| Compound | Space group | System | Method | Result | experiment |
|---|---|---|---|---|---|
| CaCuSb | P63/mmc | - | HSE06 | calculated least direct gap 1.30 eV; density 5.28 g/cm³; energy above competing phases -122 meV/atom | - |
| Cs3CoFeO5 | Pm | - | PBE+U | volume 22.6 Å³/atom | - |
| TiWMoAl | F-43m | - | LDA | volume 14.9 Å³/atom | - |
| triclinic In4NPAs2 | P1 | Cm configuration, 54% heteroatomic pairs | PET-OMat-S (machine-learned potential) | energy relative to the Cm order with 46% unlike pairs -16.55 meV/atom | - |
| ceria (CeO2) | Fm-3m | +0.75% biaxial strain in the (001) plane | HSE06 | calculated band gap 3.44 eV | unstrained CeO2 (Fm-3m): band gap = 3.2 eV (approximate value) |
| indium(II) sulfide | - | nanosheet | r2SCAN | ionization energy 6.70 eV | - |
| triclinic HP2O2F3 | P-1 | - | r2SCAN+D3 | density 2.29 g/cm³ | - |
| monoclinic LiNb3O6 | C2/m | - | r2SCAN | density 5.43 g/cm³; cohesive energy 6.49 eV/atom; states at Fermi level 0.08 per eV per atom | - |